We ran revTPSS on rock-salt barium oxide (No. 225) and found that its volume of the conventional unit cell is 170.2 Å³ and its number of atoms in the cell is 8. We ran LAK on lanthanum silver oxysulfide (No. 156) (remark: doubtful: this method may have relaxed the cell to another structure than the given one) and found that its volume of the conventional unit cell (4 atoms) is 92.34 Å³. When Ba2 Rh2 Zn1 (No. 166) is calculated with r2SCAN, the volume of the conventional unit cell (hexagonal axes, Z = 3) is 498.0 Å³. When Al1 Ca4 Ga2 (No. 166) is calculated with PET-MAD-S 1.6 (machine-learned potential), the volume of the conventional unit cell (hexagonal axes) is 583.2 Å³ and the number of formula units Z is 3. We ran r²SCAN+rVV10 on CaZn2As2 (P-3m1) and found that its volume of the conventional unit cell is 102.7 Å³ and its number of formula units Z is 1. We ran HISS on Pb5 Si3 (No. 38) and found that its volume of the conventional unit cell (Z = 2) is 503.7 Å³. We ran r2SCAN on Co3 Fe2 Ga6 Ru1 (No. 12) (remark: doubtful) and found that its volume of the conventional unit cell (24 atoms) is 297.0 Å³. When rock-salt lanthanum monosulfide is calculated with rSCAN, the volume of the conventional unit cell is 203.7 Å³ and the number of formula units Z is 4.